Crystal	Symmetry	Theory	Result
orthorhombic PtSi2Zr	Pmc2_1	PW91	unit cell volume (Z = 2) 134.9 Å³
LiHgB2C2	P-3m1	PBE+D3(BJ)	unit cell volume (6 atoms) 61.40 Å³; volume per atom 10.23 Å³
Ni9Ga7	Immm	DFT (r2SCAN)	unit cell volume 375.4 Å³; number of formula units Z 2; volume per atom 11.73 Å³
1T-TaTe2	P-3m1	DFT (LDA)	unit cell volume (Z = 1) 74.86 Å³